{"formula": "Na(O2)F2", "sg": "P-1", "xc": "r2SCAN+rVV10", "nearest-neighbour O–O distance [Å]": 1.15, "O–F nearest-neighbor distance [Å]": 2.07, "Na–F nearest-neighbor distance [Å]": 2.28}